Calculated properties

1. Sc2Ge2S7 (C2/m): r2SCAN theoretical density 2.981 g/cm³, average distance from each atom to its closest neighbor 2.270 angstrom, lattice constant a 8.451 angstrom, length of lattice vector b 10.52 angstrom, length of lattice vector c 5.904 angstrom, angle between the a and c axes of the conventional cell 102.7 deg
2. Ba2Pd4Bi3Sb (P-4m2): r²SCAN+rVV10 closest Pd–Bi contact distance 2.75 angstrom, closest Pd–Sb contact distance 2.75 angstrom, closest Ba–Pd contact distance 3.59 angstrom